## Mg2CdO3 in Cc
DFT-r2SCAN results
average Bader charge of Mg: 1.73 e
average Bader charge of Cd: 1.15 e
average Bader charge of O: -1.54 e

## La$_3$Rh$_7$Ge$_2$ in R$\bar{3}$m
DFT-r2SCAN results
average Bader charge of La: 1.45 e
average Bader charge of Rh: -0.69 e
average Bader charge of Ge: 0.23 e

## CaNiF4 in C2/c
r2SCAN+U results
average Bader charge of Ca: 1.70 e
average Bader charge of Ni: 1.50 e
average Bader charge of F: -0.80 e

## K$_2$TiSi$_6$O$_{15}$ in Cc
DFT-r2SCAN results
average Bader charge of K: 0.90 e
average Bader charge of Ti: 2.46 e
average Bader charge of Si: 3.34 e
average Bader charge of O: -1.62 e

## Li$_8$LuO$_6$ in R$\bar{3}$
DFT-r2SCAN results
average Bader charge of Li: 0.88 e
average Bader charge of Lu: 2.17 e
average Bader charge of O: -1.53 e

## LiOH·H$_2$O in C2/m
r2SCAN+rVV10 results
average Bader charge of Li: 0.89 e
average Bader charge of O: -1.36 e
average Bader charge of H: 0.61 e

## Pd$_7$Sn$_3$ in C2/m
DFT-r2SCAN results
average Bader charge of Pd: -0.34 e
average Bader charge of Sn: 0.79 e

## Co$_3$MnO$_8$ in R$\bar{3}$m
r2SCAN+U+rVV10 results
average Bader charge of Co: 1.69 e
average Bader charge of Mn: 2.00 e
average Bader charge of O: -0.88 e

## SiSeS in Ima2
r2SCAN+rVV10 results
average Bader charge of Si: 2.50 e
average Bader charge of Se: -1.14 e
average Bader charge of S: -1.36 e

## Sr$_7$Mn$_4$O$_{13}$ in P2$_1$/c
r2SCAN+U results
average Bader charge of Sr: 1.59 e
average Bader charge of Mn: 1.63 e
average Bader charge of O: -1.36 e

## TaIrCuGa in F$\bar{4}$3m
DFT-r2SCAN results
average Bader charge of Ta: 1.42 e
average Bader charge of Ir: -1.68 e
average Bader charge of Cu: -0.10 e
average Bader charge of Ga: 0.36 e

## TaWB2 in Amm2
DFT-r2SCAN results
average Bader charge of Ta: 1.34 e
average Bader charge of W: 0.59 e
average Bader charge of B: -0.96 e

## La$_2$PdAu$_3$Al$_4$ in P$\bar{4}$m2
DFT-r2SCAN results
average Bader charge of La: 1.60 e
average Bader charge of Pd: -1.56 e
average Bader charge of Au: -2.63 e
average Bader charge of Al: 1.56 e

## SrGa4Al2 in Immm
DFT-r2SCAN results
average Bader charge of Sr: 1.32 e
average Bader charge of Ga: -0.90 e
average Bader charge of Al: 1.15 e

## C$_8$H$_{10}$CdCl$_2$N$_4$ in Pc
r2SCAN+rVV10 results
average Bader charge of Cd: 1.18 e
average Bader charge of C: 0.56 e
average Bader charge of N: -1.31 e
average Bader charge of H: 0.09 e
average Bader charge of Cl: -0.68 e

## Hf2AgZn3 in Fmmm
DFT-r2SCAN results
average Bader charge of Hf: 1.34 e
average Bader charge of Ag: -1.04 e
average Bader charge of Zn: -0.55 e

## Pb$_2$ZnF$_6$ in P4$_2$/ncm
DFT-r2SCAN results
average Bader charge of Pb: 1.63 e
average Bader charge of Zn: 1.51 e
average Bader charge of F: -0.79 e

## C$_{14}$H$_{13}$NO$_3$S in P$\bar{1}$
r2SCAN+rVV10 results
average Bader charge of C: 0.07 e
average Bader charge of H: 0.10 e
average Bader charge of O: -1.32 e
average Bader charge of N: -1.43 e
average Bader charge of S: 3.15 e

## TaHSeS in R3m
r2SCAN+rVV10 results
average Bader charge of Ta: 1.97 e
average Bader charge of H: -0.47 e
average Bader charge of Se: -0.65 e
average Bader charge of S: -0.86 e

## ZrGeTeSe$_3$ in Cmc2$_1$
r2SCAN+rVV10 results
average Bader charge of Zr: 1.85 e
average Bader charge of Ge: 0.56 e
average Bader charge of Te: -0.18 e
average Bader charge of Se: -0.74 e

## La$_6$AsS$_5$ in C2/m
r2SCAN+rVV10 results
average Bader charge of La: 1.60 e
average Bader charge of As: -1.81 e
average Bader charge of S: -1.55 e

## SrMgPt2Zn2 in P-3m1
DFT-r2SCAN results
average Bader charge of Sr: 1.42 e
average Bader charge of Mg: 1.60 e
average Bader charge of Pt: -1.63 e
average Bader charge of Zn: 0.12 e

## Pt$_2$InGe$_2$ in C2/m
DFT-r2SCAN results
average Bader charge of Pt: -0.79 e
average Bader charge of In: 0.81 e
average Bader charge of Ge: 0.39 e

## CrNiRh in Imm2
DFT-r2SCAN results
average Bader charge of Cr: 0.84 e
average Bader charge of Ni: -0.20 e
average Bader charge of Rh: -0.65 e

## Ba$_2$Pd$_4$Ge$_3$As in P$\bar{4}$m2
DFT-r2SCAN results
average Bader charge of Ba: 1.29 e
average Bader charge of Pd: -0.55 e
average Bader charge of Ge: 0.00 e
average Bader charge of As: -0.38 e

## Ti$_2$Rh$_9$Cu in P4/mmm
DFT-r2SCAN results
average Bader charge of Ti: 1.57 e
average Bader charge of Rh: -0.38 e
average Bader charge of Cu: 0.26 e

## Au$_{13}$Zn$_3$ in P4mm
DFT-r2SCAN results
average Bader charge of Au: -0.16 e
average Bader charge of Zn: 0.71 e

## C$_{28}$H$_{16}$Br$_4$N$_4$ in P$\bar{1}$
r2SCAN+rVV10 results
average Bader charge of C: 0.13 e
average Bader charge of H: 0.07 e
average Bader charge of N: -1.26 e
average Bader charge of Br: 0.04 e

## RhY4Cl5 in C2/m
r2SCAN+rVV10 results
average Bader charge of Y: 1.75 e
average Bader charge of Rh: -2.85 e
average Bader charge of Cl: -0.83 e

## hP6-tungsten diboride
DFT-r2SCAN results
average Bader charge of W: 1.01 e
average Bader charge of B: -0.50 e

## C$_{11}$H$_{12}$N$_6$O$_3$ in Cc
r2SCAN+rVV10 results
average Bader charge of C: 0.43 e
average Bader charge of H: 0.24 e
average Bader charge of O: -0.58 e
average Bader charge of N: -0.97 e

## SrFeP in P4/nmm
r2SCAN+rVV10 results
average Bader charge of Sr: 1.06 e
average Bader charge of Fe: 0.42 e
average Bader charge of P: -1.44 e